Calculated properties

DFT-r2SCAN predicts that Ti6Ag3Au5 (Amm2) (remark: doubtful) has a unit cell volume (Z = 2) of 472.7 Å³.
PET-OMat-S (machine-learned potential) predicts that TaGe₂ (P6₂22) has a unit-cell volume (Z = 3) of 148.2 Å³.
r²SCAN+rVV10 gives LiZrIrSn (F4̄3m) a unit cell volume (Z = 4) of 267.0 Å³ and a volume per atom of 16.69 Å³.
DFT-PBE predicts that Tl₂PtTiS₄ (I4/mcm) has a volume of the conventional unit cell (Z = 4) of 793.3 Å³.